C16H10F10KNO [P-1] by r2SCAN+rVV10 shifted to the HSE06 gap -> refractive index at long wavelengths 1.65, electronic permittivity 2.71, refractive index at 589 nm 1.69, birefringence at long wavelengths 0.306, birefringence at 589 nm 0.363, Abbe number 20
C₂₀H₂₄As₂Cl₂O₄S₄ [P1̄] by r2SCAN+rVV10 shifted to the HSE06 gap -> refractive index at long wavelengths 1.90, electronic permittivity 3.62, refractive index at 589 nm 1.97, birefringence at long wavelengths 0.163, birefringence at 589 nm 0.189, Abbe number 17
NiGaO₃ [P1̄] by r2SCAN+U shifted to the HSE06 gap -> refractive index at long wavelengths 2.49, electronic permittivity 6.19, refractive index at 589 nm 2.88, birefringence at long wavelengths 0.511, birefringence at 589 nm 0.699, onset of direct absorption at 1 per μm 2.19 eV
Ge₃O₄ [P4₂/mbc] by r2SCAN shifted to the HSE06 gap -> refractive index at long wavelengths 2.14, electronic permittivity 4.58, refractive index at 589 nm 2.23, birefringence at long wavelengths 0.052, birefringence at 589 nm 0.065, Abbe number 17
LiPrHf₂N₄ [Cmcm] by r2SCAN shifted to the HSE06 gap -> refractive index at long wavelengths 2.88, electronic permittivity 8.28, refractive index at 589 nm 3.18, birefringence at long wavelengths 0.252, birefringence at 589 nm 0.751, onset of direct absorption at 1 per μm 1.56 eV
Tl₂IF₅ [P1̄] by r2SCAN+rVV10 shifted to the HSE06 gap -> refractive index at long wavelengths 1.95, electronic permittivity 3.79, refractive index at 589 nm 2.02, birefringence at long wavelengths 0.208, birefringence at 589 nm 0.240, Abbe number 17
SbH₃C₂O₄F₆ [Cc] by r2SCAN+rVV10 shifted to the HSE06 gap -> refractive index at long wavelengths 1.50, electronic permittivity 2.26, refractive index at 589 nm 1.51, birefringence at long wavelengths 0.159, birefringence at 589 nm 0.168, Abbe number 65
CsTlMoBr₆ [P3̄1c] by r2SCAN+U+rVV10 shifted to the HSE06 gap -> refractive index at long wavelengths 2.07, electronic permittivity 4.27, refractive index at 589 nm 2.06, birefringence at long wavelengths 0.187, birefringence at 589 nm 0.221, onset of direct absorption at 1 per μm 1.46 eV
V₂O₂(OH)₃ [Cm] by r2SCAN+U+rVV10 shifted to the HSE06 gap -> refractive index at long wavelengths 2.22, electronic permittivity 4.94, refractive index at 589 nm 2.46, birefringence at long wavelengths 0.801, birefringence at 589 nm 1.250, onset of direct absorption at 1 per μm 2.74 eV
LaMn2AmO6 [Pmc21] by r2SCAN+U shifted to the HSE06 gap -> refractive index at long wavelengths 2.41, electronic permittivity 5.82, refractive index at 589 nm 2.89, birefringence at long wavelengths 0.134, birefringence at 589 nm 0.587, onset of direct absorption at 1 per μm 2.07 eV
AgPdO(PO4) [P-1] by r2SCAN shifted to the HSE06 gap -> refractive index at long wavelengths 3.62, electronic permittivity 13.1, refractive index at 589 nm 2.99, birefringence at long wavelengths 1.820, birefringence at 589 nm 1.637, onset of direct absorption at 1 per μm 0.68 eV
C₁₁H₁₇Cl₃O₄ [P2₁] by r2SCAN+rVV10 shifted to the HSE06 gap -> refractive index at long wavelengths 1.61, electronic permittivity 2.60, refractive index at 589 nm 1.63, birefringence at long wavelengths 0.087, birefringence at 589 nm 0.091, Abbe number 64